Task: estimate the r2SCAN+rVV10 result for Sr<sub>4</sub>YS<sub>5</sub> (space group I4/m).
Answer: cell volume V 510.6 Å³ and number of formula units Z 2

Q: What does PET-OMAD-S (machine-learned potential) give for HfScCu<sub>2</sub>Si<sub>2</sub> (space group P2<sub>1</sub>/m)?
A: The unit-cell volume is 180.0 Å³ and the number of atoms in the cell is 12.